First-principles data

DFT-r2SCAN predicts that YGa2 on top of α-Ga2O3(0001) has an interface energy E_int of -1.75 J/m2.

DFT-r2SCAN predicts that HfPd3 on ZnS(110) has an interface energy E_int of 1.27 J/m2.

DFT-r2SCAN gives Nb5Si3 on top of Si(001), with Be segregated at the interface an interface energy E_int of 1.48 J/m2.

DFT-r2SCAN gives IrGe on Si(001) an interface energy E_int of -0.134 J/m2.

DFT-r2SCAN predicts that Ti3Pd5 on top of ZnSe(001) has an interface energy E_int of 0.48 J/m2.

DFT-r2SCAN predicts that Cu on 6H-SiC(000-1) has an interface energy E_int of 1.84 J/m2.

DFT-r2SCAN predicts that Bi on top of InAs(001) has an interface energy E_int of 0.556 J/m2.

DFT-r2SCAN predicts that PdSb2 on top of CdTe(110) has an interface energy E_int of 0.68 J/m2.

DFT-r2SCAN gives Be on AlP(001) an interface energy E_int of 1.77 J/m2.

DFT-r2SCAN gives YIn3 on top of AlN(000-1) an interface energy E_int of 1.50 J/m2.

DFT-r2SCAN gives YNi3 on top of Ge(001) an interface energy E_int of -0.95 J/m2.

DFT-r2SCAN predicts that PtSn on top of F-terminated diamond(111) has an interface energy E_int of -4.84 J/m2.

DFT-r2SCAN predicts that ZrCr2 on InGaAs2(001) has an interface energy E_int of -0.10 J/m2.

DFT-r2SCAN predicts that TiGe2 on top of ZnS(110) has an interface energy E_int of 0.52 J/m2.

DFT-r2SCAN predicts that Ca5Si3 on Si(001), with segregated Pd has an interface energy E_int of 0.09 J/m2.

DFT-r2SCAN gives YSb on top of InAlAs2(110) an interface energy E_int of -0.364 J/m2.

DFT-r2SCAN predicts that PdCu on diamond(111) has an interface energy E_int of 4.07 J/m2.

DFT-r2SCAN predicts that Ti2Pd on top of 6H-SiC(0001) has an interface energy E_int of 1.11 J/m2.

DFT-r2SCAN gives Pt7Cu on Si(001) an interface energy E_int of -3.50 J/m2.

DFT-r2SCAN predicts that TiZn3 on top of GaN(0001) has an interface energy E_int of 0.43 J/m2.